DFT results

Formula & Space group & Functional & Volume [Å³/atom] \\
\hline
ordered ScSe$_{0.5}$S$_{0.5}$ & R3m & MS-PBEl & 19.4 \\